With DFT (r2SCAN), we obtain for Mg₅Pd₃ (I4/mcm, tetragonal) an energy above the convex hull of 43 meV per atom, a cohesion energy of 3.14 eV/atom, a density of states at the Fermi energy of 0.37 per eV per atom, a bare Sommerfeld coefficient of 7.04 mJ/(mol K²) and a crystallographic density Dx of 5.20 g/cm³.